With r²SCAN, we obtain for Ti3MoMn (Cmcm, #63) an energy above hull of 30 meV/atom, a cohesive energy of 4.65 eV/atom, a states at Fermi level of 1.08 per eV per atom, an unenhanced Sommerfeld coefficient of 12.75 mJ/(mol K²) and a density of 6.18 g/cm³.
Calculations on YSc3Zr2N6 (C2/m, #12) with r²SCAN yield an energy above hull of 35 meV/atom, a cohesive energy of 6.76 eV/atom, a states at Fermi level of 0.20 per eV per atom, an unenhanced Sommerfeld coefficient of 5.5 mJ/(mol K²) and a density of 5.61 g/cm³.
With r²SCAN, we obtain for Pd5Bi (Cmmm, #65) an energy above hull of 15 meV/atom, a cohesive energy of 3.98 eV/atom, a states at Fermi level of 0.54 per eV per atom, an unenhanced Sommerfeld coefficient of 7.62 mJ/(mol K²), a density of 12.52 g/cm³ and a formation energy with spin-orbit coupling of -0.141 eV/atom.
Calculations on B1 silver(I) fluoride (AgF) with r²SCAN yield an energy above hull of 20 meV/atom, a cohesive energy of 3.01 eV/atom, a states at Fermi level of 0.06 per eV per atom, an unenhanced Sommerfeld coefficient of 0.26 mJ/(mol K²) and a density of 7.07 g/cm³. Experimentally, it has a cohesive energy of 571 kJ/mol (heats of formation) and a density of 7.076 g/cm³ (rock salt (B1)).